| Compound | Symmetry | Method | Result |
|---|---|---|---|
| Ca2 Mo1 O5 | C2 | r²SCAN | C44 15.5 GPa; C55 48.7 GPa; C66 36.6 GPa; C15 -18.5 GPa; C25 8.6 GPa; C35 -11.3 GPa |
| Ba1 Hf1 O7 Si2 | C2 | r²SCAN | C11 304 GPa; C12 80.0 GPa; C13 97.5 GPa; C22 175 GPa; C23 121 GPa; C33 213 GPa |
| C7H5CuN4S | P21/c | r²SCAN+rVV10 | C44 9.6 GPa; C55 2.1 GPa; C66 7.7 GPa; C15 3.8 GPa; C25 1.3 GPa; C35 0.2 GPa |
| Ca2Pd2Au | Immm | r²SCAN | C11 140 GPa; C12 92.7 GPa; C13 36.3 GPa; C22 122 GPa; C23 46.0 GPa; C33 106 GPa |
| SiTe | Cmc21 | r²SCAN+rVV10 and r²SCAN | C44 9.8 GPa; C55 9.3 GPa; C66 25.4 GPa |
| Co4 Ge3 La2 P1 | P4mm | r²SCAN | C11 219 GPa; C12 56.8 GPa; C13 79.4 GPa; C33 135 GPa; C44 76.5 GPa; C66 63.5 GPa |
| As1 Fe1 Ti2 | P2<sub>1</sub>/m | r²SCAN | C46 10.3 GPa |
| Cu1 K2 Se4 V1 | Fddd | r²SCAN+rVV10 | C44 5.4 GPa; C55 7.4 GPa; C66 17.1 GPa |
| Ba2Rh6SnAs | R-3 | r²SCAN | C15 2.9 GPa |
| NaAs | P21/c | r²SCAN | C46 -2.4 GPa |
| Ag1 In1 Ni4 | F-43m | r²SCAN | C11 225 GPa; C12 129 GPa; C44 63.3 GPa |
| Ag4 Ca1 La3 | P4/mmm | r²SCAN | C11 79.3 GPa; C12 34.4 GPa; C13 40.7 GPa; C33 73.5 GPa; C44 21.8 GPa; C66 13.7 GPa |
| C<sub>16</sub>H<sub>14</sub>OS | Pc | r²SCAN+rVV10 | C46 -3.7 GPa |
| chalcopyrite ZnGeAs2 | I-42d | r²SCAN | C11 110 GPa; C12 49.1 GPa; C13 50.0 GPa; C33 110 GPa; C44 57.1 GPa; C66 55.9 GPa |
| ordered In<sub>0.5</sub>Al<sub>0.5</sub>As | R3m | r²SCAN+rVV10 | C11 121 GPa; C12 43.9 GPa; C13 36.9 GPa; C33 133 GPa; C44 30.9 GPa; C14 -10.7 GPa |
| Mg1 S1 Se1 Zn1 | R3m | r²SCAN | C11 103 GPa; C12 45.8 GPa; C13 37.7 GPa; C33 108 GPa; C44 19.5 GPa; C14 -9.0 GPa |
| La3 O7 Ta1 | Cmmm | r²SCAN | C11 196 GPa; C12 83.1 GPa; C13 95.3 GPa; C22 226 GPa; C23 129 GPa; C33 362 GPa |
| CaLa2PdIn3Ge2 | Amm2 | r²SCAN | C44 29.7 GPa; C55 55.4 GPa; C66 51.7 GPa |
| TbFeC2 | Amm2 | r²SCAN | C44 122 GPa; C55 74.7 GPa; C66 80.1 GPa |
| Mg14 Ti1 Y1 | Pm | r²SCAN | C11 76.6 GPa; C12 27.6 GPa; C13 21.7 GPa; C22 84.3 GPa; C23 18.3 GPa; C33 73.1 GPa |
| Ca2GeP2 | P21/c | r²SCAN | C46 -7.1 GPa |
| Ge4 Ni5 Sr2 | C2/m | r²SCAN | C46 -10.6 GPa |
| C2 Fe1 Y1 | Cc | r²SCAN | C46 4.5 GPa |
| dizirconium trioxide | Pnma | r²SCAN | C44 150 GPa; C55 137 GPa; C66 132 GPa |